Calculated properties

| formula | space group | method | result |
|---|---|---|---|
| orthorhombic MgDyB4 | Cmmm | DFT (r2SCAN) | phonon-limited resistivity along the most conductive direction at room temperature 5.37 μΩ-cm; resistivity anisotropy ρ_max/ρ_min 4.23; r2SCAN electron-phonon resistivity at 77 K in the Ziman approximation 0.73 μΩ-cm; r2SCAN relative temperature coefficient of the electron-phonon resistivity, d(ln ρ)/dT, at room temperature 0.537 % per K; Drude relaxation time at room temperature (r2SCAN) 23.5 fs; Drude plasma frequency calculated with r2SCAN 4.48 eV |
| trigonal Co3Fe2Mn | P-3m1 | DFT-PBEsol | phonon-limited resistivity along the most conductive direction at room temperature 3.57 μΩ-cm; average transport spin polarization P (phonon scattering only) 75 %; magnitude of the mean spin polarization P of the phonon-limited conductivity 75 %; max. current spin polarization P_max over all directions (e–ph scattering only) 82 % |
| orthorhombic AgMg5 | Amm2 | DFT (r2SCAN) | phonon-limited resistivity along the most conductive direction at room temperature 4.97 μΩ-cm |